At the DFT-r2SCAN level, CdSb2PbO6 in R3 shows a lowest ω_opt(Γ) (< 0 if imaginary) of 58.40 cm^-1, a direction-averaged optical dielectric constant of 4.768 and a long-wavelength refractive index n∞ averaged over polarisation directions of 2.183.
At the HSE06+D3 level, CdI2-type VI2 in P-3m1 (-3% uniaxial strain along [1-100]) shows a lowest ω_opt(Γ) (< 0 if imaginary) of 87.47 cm^-1.
According to rigid-ion Morse (force field), CaO (-3% axial strain in the [110] direction) has a lowest ω_opt(Γ) (< 0 if imaginary) of 381.4 cm^-1.
According to DFT-r2SCAN, NaK3Cs2H4F2 in C2 has a lowest ω_opt(Γ) (< 0 if imaginary) of -42.73 cm^-1, a direction-averaged optical dielectric constant of 2.476 and a long-wavelength refractive index n∞ averaged over polarisation directions of 1.573.
According to DFT-r2SCAN, Al3GaN2As2 in P3m1 has a lowest ω_opt(Γ) (< 0 if imaginary) of 61.78 cm^-1.
According to DFT-r2SCAN, Rh3Cr in Pm-3m has a lowest ω_opt(Γ) (< 0 if imaginary) of 170.4 cm^-1.
According to r²SCAN+D3(BJ)-ATM, Ba4SeS5 in Cm has a lowest ω_opt(Γ) (< 0 if imaginary) of 45.53 cm^-1, a direction-averaged optical dielectric constant of 5.626 and a long-wavelength refractive index n∞ averaged over polarisation directions of 2.372.
At the DFT-PBEsol level, MgTi2Rh3 in P4/mmm shows a lowest ω_opt(Γ) (< 0 if imaginary) of 102.2 cm^-1, a phonon-limited basal-plane resistivity at 300 K of 34.67 μΩ·cm, a c-axis resistivity due to electron-phonon scattering at 300 K of 110.1 μΩ·cm, an electron-phonon interaction constant lambda of 0.560 and an electronic mean free path at T = 300 K of 6.213 nm.
At the DFT-HSE06 level, V6Pb2BaO18 in C2 (sheared by +1.5% between the [001] and [010] axes) shows a lowest ω_opt(Γ) (< 0 if imaginary) of 23.34 cm^-1.
According to DFT-r2SCAN, Y2AsTe in R-3m has a lowest ω_opt(Γ) (< 0 if imaginary) of 119.5 cm^-1.
According to PET-OMat-S (machine-learned potential), Ag2CdSnS4 in Pm (+3% uniaxial strain along [100]) has a lowest ω_opt(Γ) (< 0 if imaginary) of 26.75 cm^-1.
At the PET-OMat-S (machine-learned potential) level, HgCu2GeS2Te2 in Fmm2 (+1.6% biaxial strain parallel to (010), zero out-of-plane strain) shows a lowest ω_opt(Γ) (< 0 if imaginary) of 17.45 cm^-1.
According to DFT-r2SCAN, Au2Pt3 in R-3m (sheared by +1.5% between the [11-20] and [0001] axes) has a lowest ω_opt(Γ) (< 0 if imaginary) of 28.59 cm^-1.
According to PET-MAD-S 1.6 (machine-learned potential), ZnCdTl2F6 in Fm-3m has a lowest ω_opt(Γ) (< 0 if imaginary) of 38.31 cm^-1.
At the DFT-PBEsol level, Pt6Fe7 in R-3m shows a lowest ω_opt(Γ) (< 0 if imaginary) of 52.46 cm^-1.
According to DFT-r2SCAN, GaAlCdSe3Te in P1 (under biaxial strain of +1.5% in the (100) plane) has a lowest ω_opt(Γ) (< 0 if imaginary) of 58.19 cm^-1, a direction-averaged optical dielectric constant of 6.385 and a long-wavelength refractive index n∞ averaged over polarisation directions of 2.527.
At the MACE-MPA-0 (machine-learned potential) level, Na2K3RbP2 in P3m1 (lattice parameters set to RbK3Na2As2 values) shows a lowest ω_opt(Γ) (< 0 if imaginary) of 57.74 cm^-1.
According to DFT-HSE06, MoNb7W4 in I4/mmm has a lowest ω_opt(Γ) (< 0 if imaginary) of 59.41 cm^-1.
At the DFT-HSE06 level, RhV in P4/mmm shows a lowest ω_opt(Γ) (< 0 if imaginary) of 182.7 cm^-1.
At the rVV10 level, Sc2PN in P4/mmm (pressurized to 4.5 GPa) shows a lowest ω_opt(Γ) (< 0 if imaginary) of -159.0 cm^-1.
According to GFN1-xTB (tight binding), CuAg6 in R-3 has a lowest ω_opt(Γ) (< 0 if imaginary) of 78.86 cm^-1.
At the DFT-r2SCAN level, Mg4CdO5 in I-4m2 shows a lowest ω_opt(Γ) (< 0 if imaginary) of 77.75 cm^-1, a direction-averaged optical dielectric constant of 3.243, a long-wavelength refractive index n∞ averaged over polarisation directions of 1.801 and a birefringence (ne − no) of -0.011.
At the Tersoff (force field) level, SiGe7 in P-4m2 (pressurized to 2 GPa) shows a lowest ω_opt(Γ) (< 0 if imaginary) of 101.2 cm^-1.
According to DFT-PBEsol, MgTe in Pmmn has a lowest ω_opt(Γ) (< 0 if imaginary) of 26.01 cm^-1, a mean κ_lat (T = 300 K) of 1.982 W/m-K and an isotopically pure lattice thermal conductivity κ_pure at 300 K, averaged over x, y and z of 2.014 W/m-K.
At the DFT-PBEsol level, Mo4N3 in C2/m shows a lowest ω_opt(Γ) (< 0 if imaginary) of 155.6 cm^-1.
At the PET-OMAD-S (machine-learned potential) level, Mo4W2Nb in I4mm shows a lowest ω_opt(Γ) (< 0 if imaginary) of 78.71 cm^-1.
At the DFT-HSE06 level, Al2TaW in Cmmm shows a lowest ω_opt(Γ) (< 0 if imaginary) of 46.01 cm^-1.
At the DFT-PBEsol level, Ga5P3As2 in R3m shows a lowest ω_opt(Γ) (< 0 if imaginary) of 47.20 cm^-1.
At the PET-OMAD-S (machine-learned potential) level, Sr4BaO5 in C2/m shows a lowest ω_opt(Γ) (< 0 if imaginary) of 69.32 cm^-1, a mean κ_lat (T = 300 K) of 2.809 W/m-K and an isotopically pure lattice thermal conductivity κ_pure at 300 K, averaged over x, y and z of 2.812 W/m-K.
According to DFT-PBEsol, Pt3CoO6 in Cmmm (pressurized to 8 GPa) (remark: not the ground state) has a lowest ω_opt(Γ) (< 0 if imaginary) of 124.5 cm^-1.
At the PET-OMAD-S (machine-learned potential) level, Mo2C in R-3m shows a lowest ω_opt(Γ) (< 0 if imaginary) of 157.5 cm^-1.
According to DFT-r2SCAN, Pb2Si in I-4m2 has a lowest ω_opt(Γ) (< 0 if imaginary) of 14.55 cm^-1.